First-principles data

Formula, Space group, Case, Theory, Result
AuIn3O6, P-1, at 2 GPa, DFT (r2SCAN), CBM effective mass 0.24 m_e
Sc2Se2S, Immm, -, DFT (r2SCAN), phonon cutoff frequency 369 cm⁻¹; frequency of the uppermost LO branch as q → 0 369 cm⁻¹; first moment of the normalized phonon density of states 181 cm⁻¹; Debye temp. (from avg. phonon frequency) 347 K; width of the widest forbidden frequency range between phonon bands 0 cm⁻¹; zero-point energy 33.6 meV atom⁻¹
ZnCd3S4(100) slab, P-43m, "terminated by a half-occupied layer of Cd, with 2 S beneath", DFT (r2SCAN), specific surface energy 0.66 J/m²
KBaNbSe4, P21/m, -, r2SCAN+rVV10 shifted to the HSE06 gap, calculated energy difference ΔE (absorption onset minus band gap) 0.30 eV; direct absorption onset at α = 10 μm⁻¹ 2.91 eV; α_dir(589 nm) 0.00 per μm; η_max of an ideal 0.5 μm thick solar cell (direct transitions only) 7.3 %